DFT results

HfCo6Ge6 (P6/mmm) | PBEsol | conventional cell volume 165.0 Å³ | number of atoms in the cell 13
NiFeO(PO4) (Pnma) | r²SCAN+U | volume of the conventional unit cell (32 atoms) 346.2 Å³ | volume per atom 10.82 Å³
delafossite LaCuO2 | r²SCAN+U+rVV10 | unit cell volume (hexagonal axes) 215.6 Å³ | number of atoms in the cell 12
BaCu2GeS4 (P3121) | r²SCANh | volume of the conventional unit cell 519.4 Å³ | number of atoms in the cell 24
In3Au4Sn (Im-3m) | r2SCAN | unit cell volume 337.0 Å³ | number of atoms in the cell 16
δ′-NbN (P63/mmc) | PBEsol | unit-cell volume 41.70 Å³ | number of formula units Z 2 | volume per atom 10.42 Å³
orthorhombic LaFeO3 (Pnma) | HSEsol | cell volume V 236.0 Å³ | number of formula units Z 4
TiSiO4 (F-43m) | HSE06 | unit-cell volume (Z = 4) 487.4 Å³
Ta2Si (P-3m1) | r2SCAN | cell volume (Z = 1) 52.53 Å³
NbCo (P-6m2) | LDA | unit cell volume 27.01 Å³ | number of atoms in the cell 2
SrAuS2 (R-3m) | MACE-MPA-0 (machine-learned potential) (remark: doubtful: the cell's symmetry or starting geometry may have kept it from a lower structure) | cell volume (hexagonal axes, 12 atoms) 421.1 Å³ | volume per atom 35.09 Å³
Zr3Sn3N8 (R3) | r2SCAN | unit cell volume (hexagonal axes) 652.6 Å³ | number of atoms in the cell 42 | volume per atom 15.54 Å³
Ti8CoIr (P21/m) | r2SCAN | volume of the conventional unit cell 313.5 Å³ | number of formula units Z 2
MoRh (P4/mmm) | r2SCAN | cell volume 29.07 Å³ | number of atoms in the cell 2
Lu4FeZn3 (P4/mmm) | r²SCAN+rVV10 | unit cell volume 155.4 Å³ | number of atoms in the cell 8
RbLiPa2S5 (I4/mcm) | r2SCAN | cell volume V 830.5 Å³ | number of formula units Z 4 | volume per atom 23.07 Å³
BeZn3S2Se2 (R3m) | vdW-DF-cx | unit cell volume (hexagonal axes) 473.1 Å³ | number of formula units Z 3
Mo2Si (P-62m) | PET-MAD-S 1.6 (machine-learned potential) | unit cell volume (9 atoms) 131.1 Å³
CaNiO3 (R-3) | r2SCAN | cell volume (hexagonal axes) 334.8 Å³ | number of formula units Z 6
LuLaO2 (R-3m) | SevenNet-l3i5 (machine-learned potential) | unit cell volume (hexagonal axes) 183.8 Å³ | number of atoms in the cell 12
Li4Bi4SeS3 (Cm) | PBEsol | conventional cell volume 592.0 Å³ | number of formula units Z 2
InSbSe (Pm) | r²SCAN+D4 | cell volume V 203.1 Å³ | number of atoms in the cell 6 | volume per atom 33.86 Å³
ordered Hf0.5Ti0.5Si (Cmmm) | PBE | unit-cell volume (8 atoms) 130.1 Å³
Pd2Pt5Au3Ag (Cm) | EAM (force field) | unit cell volume (Z = 2) 338.8 Å³ | volume per atom 15.40 Å³
MnP2O7 (P21) | r²SCAN+U | unit cell volume (20 atoms) 238.2 Å³ | volume per atom 11.91 Å³
cubic ReO3 | r2SCAN | cell volume 52.56 Å³ | number of formula units Z 1
RbLuTe2 (P63/mmc) | r2SCAN | unit cell volume 290.1 Å³ | number of atoms in the cell 8 | volume per atom 36.26 Å³
ordered GaAs0.4Sb0.6 (R3m) | PET-OMat-S (machine-learned potential) | unit cell volume (hexagonal axes) 825.8 Å³ | number of atoms in the cell 30
Hf2ZrMo3N6 (P-62m) | r2SCAN | cell volume V (Z = 1) 131.8 Å³ | volume per atom 10.98 Å³
NaCaYF6 (Imm2) | r2SCAN | cell volume (Z = 2) 238.3 Å³
LiC (Immm) | PBE | unit cell volume (Z = 4) 94.75 Å³
In7Bi (Fm-3m) | r2SCAN | unit cell volume (Z = 4) 876.2 Å³